First-principles data

When LiGaZrSn2Ta2O13 [C2221] is calculated with HSE, the volume of the unit cell (80 atoms) is 911.2 Å³.
We ran GGA-PBEsol on LiCaTeI [R3m] and found that its unit-cell volume (hexagonal axes, 12 atoms) is 463.5 Å³.